When CsBiO₂ [P2₁/c, no. 14] is calculated with DFT (r2SCAN), the high-frequency dielectric constant ε∞ is 3.97.
We ran DFT (r2SCAN) on CsPbClF₂ [P4mm, no. 99] and found that its high-frequency dielectric constant ε∞ is 3.00.
We ran DFT (r2SCAN) on TlBiSe₂ [R-3m, no. 166] and found that its high-frequency dielectric constant ε∞ is 15.71, its lowest optical phonon frequency ω_opt(Γ) is 40 cm⁻¹ and its top of the phonon spectrum at Γ with the LO–TO correction applied is 159 cm⁻¹.
When Na2TiO3 [C2/m] is calculated with hybrid DFT (HSE06), the high-frequency dielectric constant ε∞ is 3.64, the lowest optical phonon frequency ω_opt(Γ) is -52 cm⁻¹ and the top of the phonon spectrum at Γ with the LO–TO correction applied is 705 cm⁻¹.
We ran DFT (r2SCAN) on YOF [P-3m1, no. 164] and found that its high-frequency dielectric constant ε∞ is 3.08.